Simulation summary

Formula & Space group & System & Method & Result \\
\hline
InCdRbF$_{6}$ & P312 & - & GGA-PBEsol & lowest optical phonon at the zone centre (negative if imaginary) 66.32 cm⁻¹; mean electronic relative permittivity 2.103; long-wavelength refractive index (mean over directions) 1.450; birefringence (extraordinary less ordinary index) -0.071 \\
PtCl3I & C2/m & +2.4% biaxial strain in the (001) plane & PET-MAD-S 1.6+D3(BJ) (machine-learned potential) & lowest optical phonon at the zone centre (negative if imaginary) 55.61 cm⁻¹ \\
tetragonal zinc diphosphide & - & -2.25% uniaxial strain along [001] & GGA-PBEsol & lowest optical phonon at the zone centre (negative if imaginary) 57.62 cm⁻¹ \\
LaGeTaO$_{6}$ & P$\bar{3}$1c & - & r²SCAN+D3(BJ)-ATM & lowest optical phonon at the zone centre (negative if imaginary) 76.87 cm⁻¹; mean electronic relative permittivity 4.058; long-wavelength refractive index (mean over directions) 2.014; birefringence (extraordinary less ordinary index) -0.122 \\
MoPdS4 & P21/c & - & HSE & lowest optical phonon at the zone centre (negative if imaginary) 89.21 cm⁻¹ \\
H4SnNCl3 & R3 & at 4.5 GPa & DFT-LDA & lowest optical phonon at the zone centre (negative if imaginary) 43.04 cm⁻¹ \\
LiBaSi & P6$_{3}$/mmc & - & BLYP & lowest optical phonon at the zone centre (negative if imaginary) 55.52 cm⁻¹ \\
LiZnSbO4 & I-4 & - & GGA-PBEsol & lowest optical phonon at the zone centre (negative if imaginary) 139.4 cm⁻¹; mean electronic relative permittivity 3.615; long-wavelength refractive index (mean over directions) 1.901; birefringence (extraordinary less ordinary index) 0.115 \\
SnSc$_{2}$MgO$_{6}$ & R3 & at 12 GPa & GGA-PBEsol & lowest optical phonon at the zone centre (negative if imaginary) 199.6 cm⁻¹; mean electronic relative permittivity 4.330; long-wavelength refractive index (mean over directions) 2.081; birefringence (extraordinary less ordinary index) -0.071 \\
V7AlN2 & Fm-3m & - & HSE & lowest optical phonon at the zone centre (negative if imaginary) 48.87 cm⁻¹ \\
InCdMoF$_{6}$ & P312 & - & HSE & lowest optical phonon at the zone centre (negative if imaginary) 49.51 cm⁻¹ \\
NbRbS$_{2}$ & P$\bar{6}$m2 & - & GGA-PBEsol & lowest optical phonon at the zone centre (negative if imaginary) 86.36 cm⁻¹ \\
rock-salt yttrium mononitride & - & +1.2% shear strain between [001] and [110] & SG4 & lowest optical phonon at the zone centre (negative if imaginary) 189.9 cm⁻¹ \\
AuBa$_{2}$As & Fm$\bar{3}$m & - & r²SCAN & lowest optical phonon at the zone centre (negative if imaginary) 56.50 cm⁻¹; mean lattice thermal conductivity at 300 K 1.004 W/(m K); mean lattice thermal conductivity at 300 K with a single isotope of each element 1.005 W/(m K) \\
MoPt2-type Pt$_{2}$W & - & at 4 GPa & PET-OMAD-S (machine-learned potential) & lowest optical phonon at the zone centre (negative if imaginary) 112.9 cm⁻¹ \\
Ga2Se2Te & I41md & -4.5% biaxial strain in the (110) plane & PBEsol+SOC & lowest optical phonon at the zone centre (negative if imaginary) 38.85 cm⁻¹ \\
InKO$_{2}$ & R$\bar{3}$m & - & DFT-LDA & lowest optical phonon at the zone centre (negative if imaginary) -125.2 cm⁻¹ \\
tetradymite-type Sb$_{2}$SeTe$_{2}$ & R$\bar{3}$m & at 4 GPa & r²SCAN+D3(BJ) & lowest optical phonon at the zone centre (negative if imaginary) 53.42 cm⁻¹ \\
CGeSi$_{4}$ & P3m1 & - & PET-OMAD-S (machine-learned potential) & lowest optical phonon at the zone centre (negative if imaginary) 62.19 cm⁻¹ \\
InAl2N3 & P-3m1 & at 6 GPa & GGA-PBEsol & lowest optical phonon at the zone centre (negative if imaginary) 162.8 cm⁻¹; mean lattice thermal conductivity at 300 K 18.91 W/(m K); lattice thermal conductivity across the c axis at 300 K 20.33 W/(m K); lattice thermal conductivity along the c axis at 300 K 16.06 W/(m K); mean lattice thermal conductivity at 300 K with a single isotope of each element 18.93 W/(m K) \\
Ni$_{3}$Fe$_{2}$ & I4/mmm & - & r²SCAN & lowest optical phonon at the zone centre (negative if imaginary) 119.6 cm⁻¹ \\
ordered Cs$_{0.25}$K$_{0.75}$Cl & Cmmm & - & GGA-PBEsol & lowest optical phonon at the zone centre (negative if imaginary) 45.81 cm⁻¹; mean electronic relative permittivity 2.426; long-wavelength refractive index (mean over directions) 1.558 \\
LuBrI$_{2}$ & P2$_{1}$/m & -1.5% biaxial strain in the (010) plane & HSE06+D3(BJ) & lowest optical phonon at the zone centre (negative if imaginary) 42.63 cm⁻¹ \\
SnInSb & F$\bar{4}$3m & - & GGA-PBEsol & lowest optical phonon at the zone centre (negative if imaginary) 62.68 cm⁻¹ \\
Li8Hg & I4/mmm & - & AM05 & lowest optical phonon at the zone centre (negative if imaginary) 120.6 cm⁻¹ \\
WHfSe$_{2}$Te$_{2}$ & P3m1 & - & r²SCAN+rVV10 & lowest optical phonon at the zone centre (negative if imaginary) 17.97 cm⁻¹ \\
Zn$_{5}$HgCdO$_{7}$ & R3m & - & GGA-PBEsol & lowest optical phonon at the zone centre (negative if imaginary) 10.57 cm⁻¹ \\
La3Ga & I4/mmm & - & GGA-PBEsol & lowest optical phonon at the zone centre (negative if imaginary) 45.20 cm⁻¹ \\
ZnZr$_{2}$Al$_{2}$ & I4/mmm & - & GGA-PBEsol & lowest optical phonon at the zone centre (negative if imaginary) 112.6 cm⁻¹ \\
AlGa$_{3}$NAs$_{3}$ & Pm & +1% biaxial strain in the (001) plane & DFT-LDA & lowest optical phonon at the zone centre (negative if imaginary) 46.46 cm⁻¹ \\
Mo$_{2}$SiC & Imm2 & - & HSE & lowest optical phonon at the zone centre (negative if imaginary) 164.2 cm⁻¹ \\
TaHf$_{3}$N$_{3}$ & R3m & on the lattice of Hf3ZrN3 & GGA-PBEsol & lowest optical phonon at the zone centre (negative if imaginary) 56.66 cm⁻¹ \\